hcp Tc (P63/mmc)
functional: r2SCAN
density of states at the Fermi level: 0.90 per eV per atom

monoclinic ZnZrHf2 (P2/m)
functional: r2SCAN
density of states at the Fermi level: 0.57 per eV per atom

trigonal Zn2MgLaGe2 (P-3m1)
functional: r2SCAN
density of states at the Fermi level: 0.29 per eV per atom

cubic InCuPdRh (F-43m)
functional: r2SCAN
density of states at the Fermi level: 0.19 per eV per atom

tetragonal Zn5Au2Mn (I4/mmm)
functional: r2SCAN
density of states at the Fermi level: 0.30 per eV per atom

orthorhombic Zn3Rh2Sr (Cmcm)
functional: r2SCAN
density of states at the Fermi level: 0.36 per eV per atom

monoclinic CoHfP (P21/m)
functional: r2SCAN
density of states at the Fermi level: 0.31 per eV per atom

Sr3Ag8In3 (Immm)
functional: r2SCAN
density of states at the Fermi level: 0.48 per eV per atom